First-principles data

Calculations on the Ar interstitial in ZrTiN<sub>2</sub> in R-3m with r2SCAN meta-GGA yield an effective volume of one added argon atom of 30.3 Å³ and a Δμ<sub>tot</sub> of the cell upon incorporation of a single Ar atom of 0.00 μ_B.